Pb2InTaO6 (space group #146)
functional: DFT-r2SCAN
volume of the unit cell (hexagonal axes): 416.4 Å³
number of atoms in the cell: 30
volume per atom: 13.88 Å³

Sr3LuIrO6 (space group #167)
functional: DFT-r2SCAN
volume of the unit cell (hexagonal axes, 66 atoms): 931.3 Å³
volume per atom: 14.11 Å³

Hg6SSe2Te3 (space group #156)
functional: DFT-PBEsol
cell volume V: 373.7 Å³
number of formula units Z: 1

MnAu2 (space group #71)
functional: DFT-r2SCAN
unit cell volume (Z = 2): 100.4 Å³
volume per atom: 16.73 Å³

InGaSSe (space group #160)
functional: r2SCAN+D4
unit cell volume (hexagonal axes): 303.8 Å³
number of formula units Z: 3
volume per atom: 25.32 Å³

Ir4NiPd3Si4 (space group I-42m)
functional: DFT-HSE06
unit-cell volume (24 atoms): 328.0 Å³

Cs2BaW2O8 (space group #166)
functional: DFT-r2SCAN
cell volume (hexagonal axes): 778.8 Å³
number of formula units Z: 3
volume per atom: 19.97 Å³

Cr3NbHf2N6 (space group #156)
functional: DFT-PBEsol
cell volume (Z = 1): 117.7 Å³

WMo2 (space group Fmmm)
functional: DFT-PBEsol
unit cell volume (12 atoms): 185.9 Å³
volume per atom: 15.49 Å³

ordered Ba0.5Sr0.5TiO3 (space group #123)
functional: AM05
unit cell volume: 122.7 Å³
number of atoms in the cell: 10

Mg2Nb2Ti (space group I4/mmm)
functional: mBEEF
conventional cell volume: 186.0 Å³
number of formula units Z: 2

BaMgAg (space group #139)
functional: PET-MAD-S 1.6 (machine-learned potential)
conventional cell volume: 374.1 Å³
number of formula units Z: 4
volume per atom: 31.17 Å³

La2Sb (space group #139)
functional: SevenNet-0 (machine-learned potential)
cell volume (Z = 4): 394.6 Å³
volume per atom: 32.88 Å³

PbSbO3 (space group #221)
functional: PET-OMat-S (machine-learned potential)
conventional cell volume: 74.66 Å³
number of formula units Z: 1

Mg2CdZn3S6 (space group #156)
functional: DFT-r2SCAN
unit cell volume: 208.3 Å³
number of atoms in the cell: 12
volume per atom: 17.36 Å³

Sr2HgSn (space group #139)
functional: BLYP
unit-cell volume (8 atoms): 279.2 Å³

As2O3Te2Cl8 (space group #215)
functional: r2SCAN+D4
unit cell volume: 895.5 Å³
number of formula units Z: 2

Hf2VNbN4 (space group P-6m2)
functional: DFT-PBEsol
cell volume: 83.20 Å³
number of atoms in the cell: 8
volume per atom: 10.40 Å³

ordered W0.5Mo0.5Te2 (space group #31)
functional: PBE+D3(BJ)
unit-cell volume: 294.9 Å³
number of atoms in the cell: 12
volume per atom: 24.57 Å³

ordered Sn0.75Ge0.25SSe (space group #6)
functional: PET-OMat-S+D3(BJ) (machine-learned potential)
unit cell volume: 281.9 Å³
number of atoms in the cell: 12
volume per atom: 23.49 Å³

LuSbO4 (space group #15)
functional: DFT-PBEsol
unit cell volume: 286.0 Å³
number of formula units Z: 4

TiO2 (space group #59)
functional: B3LYP
unit cell volume (6 atoms): 77.40 Å³

Rb4CaU3S12 (space group #229)
functional: r2SCAN+rVV10
unit-cell volume (40 atoms): 1111 Å³

Ru2CuZn (space group #99)
functional: DFT-PBEsol
unit cell volume (Z = 1): 51.51 Å³
volume per atom: 12.88 Å³

rock-salt SrTe (space group Fm-3m)
functional: rSCAN
cell volume: 301.6 Å³
number of atoms in the cell: 8

InGaAlAs3 (space group #156)
functional: DFT-r2SCAN
unit cell volume (Z = 1): 147.8 Å³
volume per atom: 24.63 Å³

Na5Co3F14 (space group #14)
functional: r2SCAN+U
cell volume (44 atoms): 543.0 Å³

AgCdRhCl6 (space group #163)
functional: DFT-r2SCAN
unit-cell volume (Z = 2): 416.0 Å³

LaScHfO5 (space group #62)
functional: DFT-r2SCAN
unit cell volume: 421.1 Å³
number of formula units Z: 4
volume per atom: 13.16 Å³

Bi2OSe2 (space group #129)
functional: MACE-MPA-0 (machine-learned potential)
conventional cell volume (10 atoms): 246.1 Å³

CaMg3F8 (space group #221)
functional: DFT-r2SCAN
volume of the conventional unit cell (12 atoms): 129.3 Å³

TaO2 (space group #160)
functional: PBE+D3(BJ)
volume of the conventional unit cell (hexagonal axes, 9 atoms): 111.9 Å³
volume per atom: 12.43 Å³